Simulation summary

Li<sub>6</sub>Fe<sub>2</sub>O<sub>7</sub> (P-1) was studied in r2SCAN+U shifted to the HSE06 gap, where its computed optical absorption onset relative to E<sub>g</sub> equals 0.20 eV, its lowest photon energy with direct absorption coefficient α<sub>dir</sub> ≥ 10 μm⁻¹ equals 3.26 eV, its 589 nm absorption coefficient due to k-conserving transitions equals 0.00 per μm and its theoretical maximum power conversion efficiency of a 0.5 μm thick solar cell from direct absorption equals 7.0 %.